Calculated properties

Calculations on wurtzite cadmium(II) telluride (CdTe) with r²SCAN+rVV10, harmonic yield a ratio of the lowest phonon gap's upper edge to its lower (1 if there is no gap) by r2SCAN of 1, a zero-point energy by r2SCAN of 18.7 meV per atom and a vibrational entropy at 298 K by r2SCAN of 95.4 J/(mol K). Experimentally, CdTe (F-43m) has a standard entropy of 100 J/(mol K) (single crystal, 298 K).
With PBEsol+DMFT, we obtain for A15 V$_{3}$Sn an electronic heat capacity coefficient γ of 20.728 mJ/(mol K²).
With r²SCAN, we obtain for MgHf$_{6}$Rh$_{5}$ [Immm] an energy above hull of 99 meV/atom, a cohesive energy of 6.28 eV/atom, a states at Fermi level of 0.57 per eV per atom, an unenhanced Sommerfeld coefficient of 16.2 mJ/(mol K²), a density of 12.54 g/cm³ and a formation energy with spin-orbit coupling of -0.699 eV/atom.
With r²SCAN, we obtain for MnZr3S6 [Cmc21] an energy above hull of 97 meV/atom, a cohesive energy of 5.40 eV/atom, a states at Fermi level of 0.33 per eV per atom, an unenhanced Sommerfeld coefficient of 7.7 mJ/(mol K²) and a density of 4.41 g/cm³.
Calculations on BaSrTeSe [R3m] with r²SCAN+rVV10 yield a vibrational entropy (50 K) of 30.4 J/(mol K), a vibrational entropy (100 K) of 79.2 J/(mol K), a vibrational entropy (200 K) of 142.4 J/(mol K), a vibrational entropy (298 K) of 180.8 J/(mol K), a vibrational entropy (600 K) of 250.0 J/(mol K) and a vibrational entropy (1000 K) of 300.8 J/(mol K).
Calculations on CuMgO2 [#65] with r²SCAN yield an energy above hull of 132 meV/atom, a cohesive energy of 4.56 eV/atom, a states at Fermi level of 0.26 per eV per atom, an unenhanced Sommerfeld coefficient of 2.48 mJ/(mol K²) and a density of 4.78 g/cm³.
Calculations on tetragonal rubidium hexabromotellurate(IV) (Rb2TeBr6) [I4/m] with r²SCAN+rVV10 yield a vibrational entropy (50 K) of 122.4 J/(mol K), a vibrational entropy (100 K) of 241.2 J/(mol K), a vibrational entropy (200 K) of 383.4 J/(mol K), a vibrational entropy (298 K) of 470.7 J/(mol K), a vibrational entropy (600 K) of 625.5 J/(mol K) and a vibrational entropy (1000 K) of 740.7 J/(mol K).
With r²SCAN, we obtain for Sc3IrO [R-3c] an energy above hull of 18 meV/atom, a cohesive energy of 6.21 eV/atom, a states at Fermi level of 0.90 per eV per atom, an unenhanced Sommerfeld coefficient of 10.65 mJ/(mol K²), a density of 7.08 g/cm³ and a formation energy with spin-orbit coupling of -1.801 eV/atom.
Calculations on LaRh$_{4}$Sn [F$\bar{4}$3m] with r²SCAN yield an energy above hull of 137 meV/atom, a cohesive energy of 5.25 eV/atom, a states at Fermi level of 0.85 per eV per atom, an unenhanced Sommerfeld coefficient of 11.94 mJ/(mol K²), a density of 10.37 g/cm³ and a formation energy with spin-orbit coupling of -0.427 eV/atom.
With r²SCAN, we obtain for VWFe$_{4}$ [P$\bar{3}$m1] an energy above hull of 192 meV/atom, a cohesive energy of 5.11 eV/atom, a states at Fermi level of 0.97 per eV per atom, an unenhanced Sommerfeld coefficient of 13.74 mJ/(mol K²), a density of 9.93 g/cm³ and a formation energy with spin-orbit coupling of 0.108 eV/atom.
With r²SCAN, we obtain for CoIr$_{5}$Ga$_{6}$ [Cmmm] an energy above hull of 25 meV/atom, a cohesive energy of 5.19 eV/atom, a states at Fermi level of 0.24 per eV per atom, an unenhanced Sommerfeld coefficient of 6.8 mJ/(mol K²), a density of 14.65 g/cm³ and a formation energy with spin-orbit coupling of -0.382 eV/atom.
With r²SCAN, we obtain for La$_{2}$Ni$_{3}$CuSn$_{4}$ [P$\bar{4}$m2] an energy above hull of 4 meV/atom, a cohesive energy of 4.44 eV/atom, a states at Fermi level of 0.50 per eV per atom, an unenhanced Sommerfeld coefficient of 11.8 mJ/(mol K²), a density of 8.02 g/cm³ and a formation energy with spin-orbit coupling of -0.566 eV/atom.